First-principles data

| crystal | symmetry | theory | result | experiment |
|---|---|---|---|---|
| Li2VF6 | C2/m, No. 12 | r2SCAN | shear modulus 20 GPa; Young's modulus 51 GPa | - |
| KAlSi3O8 | P-1 | r2SCAN | shear modulus 30.8 GPa; Young's modulus 79.7 GPa; Poisson ratio 0.29; density 2.54 g/cm³; hydrostatic bulk modulus 59.3 GPa; universal anisotropy index 2.5 | shear modulus 28.1 GPa (microcline, 298 K, Voigt-Reuss-Hill average), density 2.57 g/cm³ (microcline, 293 K), bulk modulus 55 GPa (microcline, ultrasonic); KAlSi3O8 (orthoclase, C2/m): Young's modulus 63 GPa, Poisson's ratio 0.31 (isotropic mean value for mineral) |
| Mn3FeO8 | R-3m | r²SCAN+U+rVV10 | shear modulus 50.1 GPa; Young's modulus 124 GPa; Poisson ratio 0.24; density 4.65 g/cm³; hydrostatic bulk modulus 45.9 GPa; universal anisotropy index 12 | - |
| MnPtSi2 | P2_1/m, No. 11 | PBEsol | shear modulus 95 GPa; Young's modulus 245 GPa | - |
| TiRhZnAl | F-43m | r2SCAN | shear modulus 51.8 GPa; Young's modulus 141 GPa; Poisson ratio 0.36; density 7.08 g/cm³; hydrostatic bulk modulus 167 GPa; universal anisotropy index 5.5 | - |
| Th2SnO5 | P4/nmm, No. 129 | r2SCAN | shear modulus 55 GPa; Young's modulus 134 GPa | - |
| CuCoF5 | C2/c, No. 15 | r²SCAN+U | shear modulus 26.4 GPa; Young's modulus 63.8 GPa; Poisson ratio 0.21; density 4.12 g/cm³; hydrostatic bulk modulus 34.1 GPa; universal anisotropy index 8.5 | - |
| V2O3F3 | Cm, No. 8 | r²SCAN+U+rVV10 | shear modulus 38.6 GPa; Young's modulus 95.5 GPa; Poisson ratio 0.24; density 3.73 g/cm³; hydrostatic bulk modulus 37.6 GPa; universal anisotropy index 6.1 | - |
| Ba4Au3Ge20 | Pm-3n | r2SCAN | shear modulus 30.3 GPa; Young's modulus 78.9 GPa; Poisson ratio 0.30; density 6.76 g/cm³; hydrostatic bulk modulus 65.9 GPa; universal anisotropy index 0.15 | Young's modulus 70 GPa (298 K, resonant ultrasound spectroscopy), Poisson's ratio 0.26 (298 K, resonant ultrasound spectroscopy) |
| CrSnAsO6 | P4_2nm, No. 102 | r²SCAN+U | shear modulus 120 GPa; Young's modulus 306 GPa | - |
| Nb2PtSe2S4 | C2/m, No. 12 | r²SCAN+rVV10 | shear modulus 25.8 GPa; Young's modulus 64.9 GPa; Poisson ratio 0.26; density 6.06 g/cm³; hydrostatic bulk modulus 34.5 GPa; universal anisotropy index 3.5 | - |
| Ni2(SO4)3 | R-3, No. 148 | r²SCAN+U | shear modulus 37 GPa; Young's modulus 85 GPa | - |
| ordered Lu2Hf0.5Ti1.5O7 | Cc, No. 9 | r²SCAN+U | shear modulus 85 GPa | - |
| Bi7Sb3 | R3m | r²SCAN+rVV10 | shear modulus 18.4 GPa; Young's modulus 47.3 GPa; Poisson ratio 0.28; density 8.88 g/cm³; hydrostatic bulk modulus 32.6 GPa; universal anisotropy index 2.6 | - |
| Zr2AlN | P6_3/mmc, No. 194 | PBEsol | shear modulus 101 GPa; Young's modulus 247 GPa | - |
| RbLa(SeO3)2 | C2/c, No. 15 | r²SCAN+rVV10 | shear modulus 21 GPa; Young's modulus 54 GPa | - |
| rock-salt KF | - | r2SCAN | shear modulus 18 GPa; Young's modulus 46 GPa | shear modulus 16 GPa, Young's modulus 42.58 GPa (NaCl structure, polycrystal, 298 K, Voigt-Reuss-Hill average of single-crystal constants, from single-crystal elastic constants) |
| CuV2O4 | C2/c, No. 15 | r²SCAN+U | shear modulus 61 GPa; Young's modulus 163 GPa | - |
| Ta2MnFe5B2 | P4/mbm, No. 127 | r2SCAN | shear modulus 134 GPa; Young's modulus 329 GPa; Poisson ratio 0.23; density 10.9 g/cm³; hydrostatic bulk modulus 197 GPa; universal anisotropy index 0.27 | - |
| ZnVP2O7 | P-1, No. 2 | r²SCAN+U | shear modulus 52.5 GPa; Young's modulus 130 GPa; Poisson ratio 0.24; density 3.94 g/cm³; hydrostatic bulk modulus 73.9 GPa; universal anisotropy index 1.1 | - |
| Rh2AgB | P-3m1, No. 164 | r2SCAN | shear modulus 33.8 GPa; Young's modulus 94.6 GPa; Poisson ratio 0.40; density 10.2 g/cm³; hydrostatic bulk modulus 146 GPa; universal anisotropy index 1.2 | - |
| Rh3Pt | I4/mmm, No. 139 | r2SCAN | shear modulus 143 GPa; Young's modulus 366 GPa | - |
| MnP2O7 | P-1, No. 2 | r²SCAN+U | shear modulus 50.3 GPa; Young's modulus 125 GPa; Poisson ratio 0.24; density 3.22 g/cm³; hydrostatic bulk modulus 73.6 GPa; universal anisotropy index 2.3 | - |
| SrNi2Ge2 | I4/mmm, No. 139 | r2SCAN | shear modulus 39.0 GPa; Young's modulus 99.0 GPa; Poisson ratio 0.27; density 6.52 g/cm³; hydrostatic bulk modulus 68.8 GPa; universal anisotropy index 0.77 | - |
| Y2MgPt4Si3 | P-4m2, No. 115 | r2SCAN | shear modulus 40.3 GPa; Young's modulus 111 GPa; Poisson ratio 0.37; density 10 g/cm³; hydrostatic bulk modulus 146 GPa; universal anisotropy index 1.5 | - |
| Sr3Zn2Ga | P4/mmm, No. 123 | r2SCAN | shear modulus 21.5 GPa; Young's modulus 52.1 GPa; Poisson ratio 0.21; density 4.38 g/cm³; hydrostatic bulk modulus 30.0 GPa; universal anisotropy index 0.26 | - |
| Cs2HfS3 | Cmcm, No. 63 | r²SCAN+rVV10 | shear modulus 12 GPa; Young's modulus 33 GPa | - |
| ScMgGaAl | Pmmm, No. 47 | r2SCAN | shear modulus 64.6 GPa; Young's modulus 150 GPa; Poisson ratio 0.17; density 3.79 g/cm³; hydrostatic bulk modulus 74.7 GPa; universal anisotropy index 0.11 | - |
| Rh3Zn7 | C2/m | r2SCAN | shear modulus 60.1 GPa; Young's modulus 160 GPa; Poisson ratio 0.33; density 9.43 g/cm³; hydrostatic bulk modulus 153 GPa; universal anisotropy index 1.2 | - |
| Mn5Fe2 | C2/c | r2SCAN | shear modulus 39 GPa; Young's modulus 103 GPa | - |
| TmWC2 | Pnma | r2SCAN | shear modulus 130 GPa; Young's modulus 326 GPa; Poisson ratio 0.26; density 12.4 g/cm³; hydrostatic bulk modulus 224 GPa; universal anisotropy index 0.06 | - |
| WN | Pnma, No. 62 | r2SCAN | shear modulus 218.4 GPa; Young's modulus 548 GPa | WN (phase not stated): Young's modulus 390 GPa (single crystal) |